{"compound": "PtZrS4", "space_group": "No. 12", "method": "HSE06+D3(BJ)", "volume of the unit cell [Å³]": 231.9, "number of formula units Z": 2}
{"compound": "In4YN5", "space_group": "No. 156", "method": "r2SCAN", "unit cell volume (80 atoms) [Å³]": 1236}